Computed values

Calculations on Sr2Zn2In2GaPb3 [C2] with r2SCAN meta-GGA yield a cell volume V of 549.1 Å³ and a number of formula units Z of 2.

Calculations on LaCuOS [P4/nmm] with r²SCAN+rVV10 yield a cell volume V (Z = 2) of 133.1 Å³.

With HSE06 hybrid DFT, we obtain for Ga3P2As [C222] a cell volume V of 509.0 Å³, a number of formula units Z of 4 and a volume per atom of 21.21 Å³.

Calculations on MgHfPt2Sb2 (magnesium hafnium platinum antimonide) [I-42d] with DFT (PBE) yield a cell volume V of 521.5 Å³ and a number of atoms in the cell of 24.

Calculations on In2Al2P3As [R3m] with GFN1-xTB (tight binding) yield a cell volume V (hexagonal axes) of 569.8 Å³ and a number of atoms in the cell of 24.

Calculations on Cs3BP2 [C2/c] with r2SCAN meta-GGA yield a cell volume V of 895.4 Å³ and a number of formula units Z of 4.

With HSE06 hybrid DFT, we obtain for KUF6 (potassium uranium fluoride) [R-3] a cell volume V (hexagonal axes) of 416.3 Å³ and a number of formula units Z of 3.

Calculations on TaVO5 [Cm] with DFT (PBEsol) yield a cell volume V (Z = 2) of 180.5 Å³ and a volume per atom of 12.90 Å³.